Simulation summary

Compound  Symmetry  Case  Theory  Remark  Result
Tl2MnSnTe4  I-42m  -  DFT (r2SCAN)  without LO-TO splitting  highest zone-center phonon 200 cm⁻¹
Er2(SeO3)3  P-1  at 600 K  DFT (r2SCAN)  -  lattice thermal conductivity within one 100 nm grain (a) 1.2 W/(m K); lattice thermal conductivity within one 100 nm grain (b) 0.95 W/(m K); lattice thermal conductivity within one 100 nm grain (c) 0.96 W/(m K)
CVMo  P3m1, trigonal  3/3 superlattice  DFT (r2SCAN)  -  density 7.523 g/cm³; mean distance to the nearest neighbour 2.063 Å; lattice constant a 2.974 Å; lattice constant c 13.74 Å; mean distance from V to its 3 nearest neighbours 2.033 Å; mean distance from Mo to its 3 nearest neighbours 2.108 Å
Cr2NiRu  I4/mmm  -  DFT (r2SCAN)  With all its spins parallel, the crystal lies 158 meV per spin above this order in r2SCAN, which is far less than in the model. So its spins don't follow the model, and none of these values can be relied on  mean spins with what they induce (Cr) 2.05 μB
cubic AlP (110) with a rhombohedral NiS (02-21) overlayer  -  -  r²SCAN+rVV10  -  shortest distance across 2.17 Å; interface dipole 0.523 eV
La$_2$RhPd$_2$  Amm2, orthorhombic  -  DFT (r2SCAN)  -  volume 22.7 Å³ per atom
CrPTe  P2$_1$3, cubic  -  DFT (r2SCAN)  -  field gradient Vzz (Cr) 0.074 ×10²¹ V/m²; field gradient's asymmetry (Cr) 0.00; quadrupole coupling size (Cr) 0.268 MHz; highest NQR line (Cr) 0.134 MHz; field gradient Vzz (P) 11.3 ×10²¹ V/m²; field gradient's asymmetry (P) 0.00
Ga$_2$Te$_2$S  Cc, monoclinic  -  r²SCAN+rVV10  -  mean Bader basin volume (Ga) 16.1 Å³; mean Bader basin volume (Te) 37.9 Å³; mean Bader basin volume (S) 28.7 Å³
Ga$_3$GeCN$_3$  Pm, monoclinic  1.5 GPa  DFT (r2SCAN)  -  lowest optical phonon at the zone centre (negative if imaginary) 143.1 cm⁻¹; mean electronic relative permittivity 5.887; long-wavelength refractive index (mean over directions) 2.426
Cs2Sr2BiAs  P4mm  -  r²SCAN shifted to the HSE06 gap with spin–orbit coupling  -  refractive index at long wavelengths 2.53; electronic permittivity 6.42; refractive index at 589 nm 3.17; birefringence at long wavelengths 0.031; birefringence at 589 nm 0.200; onset of direct absorption at 1 per μm 1.61 eV
CdZn$_5$Se$_4$Te$_2$  P31m, trigonal  -  SevenNet-l3i5 (machine-learned potential)  -  shear modulus (Hill average) 18.25 GPa; Young's modulus (Hill average) 48.78 GPa; elastic constant C11 74.18 GPa; elastic constant C12 40.56 GPa; elastic constant C13 31.31 GPa; elastic constant C33 94.26 GPa
C$_{15}$H$_{13}$BrO$_5$S  P-1, triclinic  -  r²SCAN+rVV10 shifted to the HSE06 gap  -  refractive index at 589 nm (at 24° from a) 1.62; refractive index at 589 nm (at 20° from b) 1.93; refractive index at 589 nm (at 36° from c) 1.97